First-principles data

1. Bi4TeSe5 [P2/m]: r2SCAN+rVV10 volume of the unit cell 300.0 Å³, number of atoms in the cell 10
2. LiAs3O8 [C2/m, #12]: SevenNet-0 (machine-learned potential) unit cell volume 306.0 Å³, number of atoms in the cell 24
3. Cs2RbKCd4Sb2As2 [P1, #1]: PBEsol volume of the unit cell 764.7 Å³, number of formula units Z 2, volume per atom 31.86 Å³
4. Ag2HgSiSe4 [I-4, #82]: r2SCAN volume of the unit cell (16 atoms) 414.7 Å³
5. ZrCd2 [Fddd, #70]: HSE06 volume of the unit cell (24 atoms) 528.2 Å³
6. CoReN2 [P-6m2]: r2SCAN conventional cell volume 42.92 Å³, number of formula units Z 1
7. BaSrZrTiO6 [Pmm2, #25]: rigid-ion Morse (force field) (remark: doubtful) cell volume V 134.9 Å³, number of formula units Z 1, volume per atom 13.49 Å³
8. BaPdIn [P2_13, #198]: PBEsol cell volume 363.9 Å³, number of atoms in the cell 12
9. Sc2Ir5Si2B [P4/mbm, #127]: r2SCAN volume of the unit cell 286.8 Å³, number of atoms in the cell 20, volume per atom 14.34 Å³
10. MnZnAs [P2_1/m, #11]: r2SCAN volume of the unit cell (Z = 2) 97.62 Å³, volume per atom 16.27 Å³
11. UIr3B2 [P6/mmm, #191]: OFR2 unit cell volume 80.42 Å³, number of atoms in the cell 6
12. Sr5CaO6 [C2/m]: MACE-MPA-0 (machine-learned potential) unit-cell volume 407.7 Å³, number of formula units Z 2
13. V4GaC2P [P-6m2, #187]: r2SCAN volume of the unit cell (Z = 1) 91.36 Å³, volume per atom 11.42 Å³
14. monoclinic Cu2SiS3 [Cc, #9]: r2SCAN+rVV10 unit cell volume (Z = 4) 412.6 Å³, volume per atom 17.19 Å³
15. Cu3As2O8 [P-1]: MACE-MPA-0 (machine-learned potential) (remark: not the ground state) cell volume V 170.9 Å³, number of atoms in the cell 13, volume per atom 13.15 Å³
16. HgCdSe2 [R3m]: PBEsol volume of the unit cell (hexagonal axes) 683.8 Å³, number of atoms in the cell 24, volume per atom 28.49 Å³